Simulation summary

With DFT (r2SCAN), we obtain for the (01-12) surface of VFe3Al2 in P-3m1 a WF of 4.7 eV.

With r2SCAN+rVV10, we obtain for LiVP2Se6 in C2, #5 a P–P nearest-neighbor distance of 2.19 Å, a distance between the nearest phosphorus and selenium atoms of 2.20 Å, a distance between the nearest vanadium and selenium atoms of 2.58 Å and a distance between the nearest lithium and selenium atoms of 2.72 Å.

With DFT (r2SCAN), we obtain for LaSiAs3 in Pna2_1, #33 an enthalpy of formation of -0.8 eV atom⁻¹.

Calculations on orthorhombic La2TiO5 with DFT (r2SCAN) yield a minimum anti-site pair energy of 3.15 eV.

With dielectric-dependent PBE0, we obtain for amorphous Si0.5Ti0.5O1.22N0.52/InGaP2 (remark: a learned potential made the glass; this method failed its lab check) a calculated band gap of the dielectric of 4.572 eV.

Calculations on Li4RhNbO6 in C2 with hybrid DFT (HSE06) yield a calculated band gap Eg of 3.9 eV.

With r2SCAN+rVV10, we obtain for Na2AmCl6 in P4_2/mnm, #136 an electric field gradient Vzz at Na of 0.138 ×10²¹ V/m², an asymmetry parameter η of the Na EFG tensor of 0.37, an absolute value of the nuclear quadrupole coupling constant of sodium of 0.348 MHz and a max. NQR freq. (Na) of 0.178 MHz.

With N12, we obtain for Sc2InAl3N6 in P3m1, #156 an enthalpy of formation of -1.0 eV atom⁻¹.

With r2SCAN with HSE06 band edges, we obtain for Rh on Zr's site in ZrO2 in P42/nmc (remark: further charges may be stable) an emission linewidth at 300 K for electron capture by the 0 charge state of 0.64 eV.

Calculations on Li at the Ir position in B2 IrAl in Pm-3m, #221 (1 in 16) with DFT (r2SCAN) yield a density of states within about 0.4 eV of the Fermi energy of 0.165 states/eV per atom.

With DFT (r2SCAN), we obtain for Sc3Pt2Sn3 in P-62m, #189 a N(EF) of 0.44 per eV per atom.

With rVV10, we obtain for LaH2I in P-3m1, #164 (+5.4% shear strain between [11-20] and [0001]) a lowest zone-center optical phonon frequency (negative if imaginary) of 31.81 cm⁻¹.

With DFT (r2SCAN), we obtain for ordered Ge0.25Si0.75 (101) in P-4m2, #115 (terminated by 2 Si, with GeSi beneath) a WF of 4.8 eV.

With r2SCANh, we obtain for AgIr(SO4)2 in C2/m, #12 a calculated band gap Eg of 3.2 eV.

With DFT (r2SCAN), we obtain for Ca2Ag5Al5 in Amm2, #38 an imaginary dielectric function ε2 (interband only) at 3 eV of 13 and an imaginary dielectric function ε2 (interband only) at 5 eV of 4.3.

Calculations on LiBaP in P6_3/mmc, #194 with hybrid DFT (HSE06) yield a calculated band gap Eg of 1.7 eV.

Calculations on CaV2B6 in Immm, #71 with DFT (r2SCAN) (remark: metallic, and in good metals electrons carry most of the heat) yield a bulk-to-shear modulus ratio of 1.20, a longitudinal wave speed cL of 10.5 km/s, a shear wave velocity of 6.63 km/s, an average elastic wave velocity vm of 7.30 km/s, a characteristic Debye temperature Θ of 1020 K and a glass limit of κ_lat of 2.9 W/(m K).

Calculations on 121Sb Mössbauer spectroscopy of Ti4InC2Sb in P-6m2, #187 with DFT (r2SCAN) yield a chemical isomer shift of antimony with respect to InSb of -0.19 mm/s, an electric quadrupole interaction parameter eQV_zz for antimony of 11.55 mm/s, an electric field gradient Vzz at Sb of -26.4 ×10²¹ V/m² and an asymmetry parameter η of the Sb EFG tensor of 0.00.

Calculations on C8H16Mn3N6O16 in P-1 with r2SCAN+U+rVV10 yield a ΔE_hull of 115 meV per atom and a density of 2.16 g/cm^3.

Calculations on Zr6Bi2P in P-62m, #189 with PBEsol + SOC yield a ħω_ph at 50% of cumulative ρ(77 K) of 13 meV.

With r2SCAN+rVV10 with HSE06 band edges, we obtain for a P vacancy in AgIn3P2Te2 in P-4m2, #115 (in the growth that favours it most) an E_form (EF at midgap) of 2.29 eV.

Calculations on Sr2NiAgP2 in P-6m2 with DFT (r2SCAN) yield a free-carrier plasma energy without interband screening of 3.39 eV, a smallest principal Drude plasma energy ħω_p of 0.36 eV, a lowest plasmon energy ħω_pl of 13.36 eV, a threshold photon energy ħω_ib for interband absorption of 0.33 eV, a percentage of solar radiation absorbed by an opaque slab of 60 % and a light transmittance τv of a 10 nm layer of 47 %.

With rMS-RPBEl, we obtain for Mg3Cd2 in C2/m a mean atomic volume of 23 Å^3/atom.

With hybrid DFT (HSE06), we obtain for Na2AgYF6 in P2_1/c, #14 a calculated smallest valence-to-conduction band separation at the same k-point of 4.97 eV and a calculated SOC-corrected band gap of 4.75 eV.